Simulation summary

Task: estimate the DFT (PBEsol) result for Ag1 Cu1 I4 Mg1 (C2, #5).
Answer: unit cell volume 469.8 Å³ and number of atoms in the cell 14

Q: What does MACE-MPA-0+D3(BJ) (machine-learned potential) give for Mo1 S2 Se2 W1 (P6̄m2, #187)?
A: The unit cell volume is 115.4 Å³ and the number of atoms in the cell is 6.

Q: What does WC give for CaF2-type PtGa₂?
A: The unit cell volume is 211.9 Å³ and the number of atoms in the cell is 12.

Q: What does PBE+U give for Co1 O3 Si1 (R3̄, #148)?
A: The unit cell volume (hexagonal axes, 30 atoms) is 276.3 Å³.

Q: What does DFT (PBEsol) give for Al4 As1 In2 P3 Sb2 (C2, #5)?
A: The unit cell volume is 600.7 Å³, the number of formula units Z is 2 and the volume per atom is 25.03 Å³.

Task: estimate the DFT (PBE) result for Cd1 Cu1 F3 (P2/m, #10).
Answer: unit cell volume 86.93 Å³ and number of formula units Z 1

Q: What does r2SCAN meta-GGA give for H1 Ir1 S2 (R3m, #160)?
A: The unit cell volume (hexagonal axes, 12 atoms) is 200.8 Å³ and the volume per atom is 16.74 Å³.

Q: What does SCAN+rVV10 give for Cd3 Pb1 S1 Se3 (Pmm2, #25)?
A: The unit cell volume is 238.1 Å³ and the number of formula units Z is 1.

Q: What does PET-OMAD-S (machine-learned potential) give for Ba2 Cl1 P1 (R3̄m, #166)?
A: The unit cell volume (hexagonal axes, Z = 3) is 410.3 Å³.

Q: What does r2SCAN meta-GGA give for Al5 Sb3 Te3 (Cm, #8)?
A: The unit cell volume (22 atoms) is 676.3 Å³.

Task: estimate the r2SCAN+rVV10 result for Br9 Rb3 Sb2 (P3̄m1, #164).
Answer: unit cell volume (Z = 1) 497.4 Å³ and volume per atom 35.53 Å³

Task: estimate the r2SCAN meta-GGA result for Se2 Sn7 Te5 (C2/m, #12).
Answer: unit cell volume 865.0 Å³ and number of formula units Z 2

Q: What does r2SCAN meta-GGA give for Co5 La1 Si3 (Cmcm, #63)?
A: The unit cell volume (36 atoms) is 505.8 Å³.

Q: What does r2SCAN meta-GGA give for Li3La7(BO3)8 (P1)?
A: The unit cell volume is 498.1 Å³ and the number of atoms in the cell is 42.

Q: What does r2SCAN meta-GGA give for Mn1 Si2 Th2 (P4/mbm, #127)?
A: The unit cell volume (Z = 2) is 225.2 Å³.

Task: estimate the r2SCAN+rVV10 result for O3 Ru1 (Immm, #71).
Answer: unit cell volume (Z = 20) 945.6 Å³ and volume per atom 11.82 Å³